Calculations on ScPd₅Si (space group P4/mmm) with r²SCAN yield a total magnetization of 0.00 μB per formula unit.

With PBEsol, we obtain for RhCo₅Ni₂ (space group Pmmn) a total magnetic moment of 10.65 μB per formula unit.

Calculations on Ti₂₇N₂₈ (space group P3̄m1) with r²SCAN yield a magnetic moment of 0.00 μB/formula unit.

Calculations on Zr₂Nb₆MoPb (space group P4/mmm) with r²SCAN yield a total magnetic moment per formula unit of 0.00 μB.

With r²SCAN, we obtain for Al₂Ge₃N₄ (space group R3̄m) a magnetic moment of 0.00 μB/formula unit.

With r²SCAN, we obtain for Zn4In5RhV2O18 (space group C2/m) a total magnetic moment per formula unit of 0.00 μ_B.

Calculations on Li2ZnSiTe4 (space group I-42m) with r2SCAN+rVV10 yield a total magnetic moment per formula unit of 0.00 μ_B.

Calculations on CsInVCl₆ (space group P312) with PBEsol (remark: not the ground state) yield a net magnetic moment of 3.00 μB/formula unit.

With PBEsol, we obtain for Li₃SbS₄ (space group R3c) a magnetic moment of 0.00 μB/formula unit.

Calculations on Fe₂Rh₃Si (space group R3̄m) with r²SCAN yield a net moment per formula unit of 0.00 μB.

With r2SCAN+U, we obtain for Ti3O4 (space group Cmc21) a net moment of 0.00 μB/formula unit.

Calculations on cubic double perovskite Sr₂CrNbO₆ with r²SCAN yield a total magnetic moment of 0.00 μB per formula unit.